Simulation summary

## Ce2Tl [I4/mcm]
r2SCAN results
unit cell volume (12 atoms): 397.3 Å³
volume per atom: 33.11 Å³

## CuInO2 [P3m1]
LDA results
unit cell volume (4 atoms): 52.89 Å³

## CaCo3As8O16 [P2/m]
r2SCAN+U results
unit cell volume (Z = 2): 835.0 Å³

## GeSiTe3 [P21/c]
r2SCAN+rVV10 results
unit cell volume: 666.0 Å³
number of atoms in the cell: 20
volume per atom: 33.30 Å³

## Zr2Ti3Ir [R-3m]
SevenNet-0 (machine-learned potential) results
unit cell volume (hexagonal axes): 335.2 Å³
number of atoms in the cell: 18

## Cs2Na2Al3Cl13 [P1]
r2SCAN+rVV10 results
unit cell volume (20 atoms): 561.4 Å³
volume per atom: 28.07 Å³

## RbHgBr3 [Pm-3m]
PBEsol results
unit cell volume: 167.9 Å³
number of atoms in the cell: 5

## CuZrGe [I4/mmm]
r2SCAN results
unit cell volume: 195.9 Å³
number of formula units Z: 4

## AgCu2PSe4 [P-42m]
HSE06 results
unit cell volume: 244.6 Å³
number of formula units Z: 1
volume per atom: 30.57 Å³

## InGaO3 [R3c]
r2SCAN results
unit cell volume (hexagonal axes): 331.8 Å³
number of formula units Z: 6

## BaAgGa2Al [I-4m2]
r2SCAN results
unit cell volume (Z = 2): 228.7 Å³

## LiAg2Ge [Fm-3m]
r2SCAN results
unit cell volume (Z = 4): 258.6 Å³

## PbZrO3 [Pnma]
SevenNet-0 (machine-learned potential) results
unit cell volume (20 atoms): 292.0 Å³

## Ca3Sb2 [Pnma]
r2SCAN+rVV10 results
unit cell volume: 641.6 Å³
number of formula units Z: 4

## ScInO2Se [P2/m]
PBEsol results
unit cell volume (Z = 1): 83.38 Å³
volume per atom: 16.68 Å³

## BaZnOSe [P63mc]
r2SCAN results
unit cell volume (Z = 2): 184.2 Å³
volume per atom: 23.02 Å³

## Bi2InTe4 [R-3m]
r2SCAN+rVV10 results
unit cell volume (hexagonal axes): 699.1 Å³
number of formula units Z: 3
volume per atom: 33.29 Å³

## Ta2Ti3C2N3 [P-6m2]
r2SCAN results
unit cell volume (Z = 1): 105.5 Å³

## Bi2InO4F [P2/m]
r2SCAN results
unit cell volume: 119.0 Å³
number of formula units Z: 1

## LiCuAl [P3m1]
r2SCAN results
unit cell volume (Z = 2): 78.48 Å³
volume per atom: 13.08 Å³

## HgGeBi2 [I-42d]
SevenNet-l3i5 (machine-learned potential) results
unit cell volume (Z = 4): 592.4 Å³

## SiGe3O8 [Cmmm]
PBE results
unit cell volume: 221.0 Å³
number of formula units Z: 2
volume per atom: 9.207 Å³

## SnGe [Imm2]
optB88-vdW results
unit cell volume: 368.5 Å³
number of formula units Z: 6
volume per atom: 30.71 Å³

## BaMg6Ag4 [P-6m2]
vdW-DF-cx results
unit cell volume (11 atoms): 245.8 Å³